Calculated properties

When AgGa3As2Se2 [P-4m2, no. 115] (+2.4% (110) biaxial strain, out-of-plane dimension fixed) is calculated with HSE, the computed electronic band gap is 0.7 eV. We ran HSE06 with spin-orbit coupling on Li3Nb2VO6 [Cmcm, no. 63] and found that its computed electronic band gap is 1.9 eV. We ran r²SCAN on CsZnBP2O8 [P-1, no. 2] and found that its computed electronic band gap is 5.8 eV. When POF [P41212, no. 92] is calculated with r²SCAN, the computed electronic band gap is 2.6 eV. When AuTe2F [Cm, no. 8] is calculated with HSE, the computed electronic band gap is 0.0 eV. When W2Re4Ir [Cmcm, no. 63] is calculated with r²SCAN, the computed electronic band gap is 0.0 eV. When the (010) surface plane of PbO2 [Pnnm, no. 58] (thickness t = 12.5 Å) is calculated with HSEsol+SOC, the computed electronic band gap is 0.9 eV. As measured, bulk PbO2 (β, P42/mnm) has an optical gap of 1.7 eV. We ran GW (G0W0@r2SCAN) on 3R-WS2 and found that its computed electronic band gap is 1.6 eV. As measured, WS2 (R3m) has an optical gap of 2.07 eV (3R). When Sr3PbNiO6 [R-3c] is calculated with HSE, the computed electronic band gap is 2.2 eV. We ran DFT-LDA on YMnC2 [Cmcm] (spins up-down-up-down) and found that its computed electronic band gap is 0.0 eV. When Pb2LaTaO6 [C2/m] is calculated with HSE, the computed electronic band gap is 3.1 eV. When FeCo2Al3 [I4/mmm, no. 139] (56% unlike-species pairs, I4/mmm ordering) is calculated with GGA-PBEsol, the computed electronic band gap is 0.0 eV.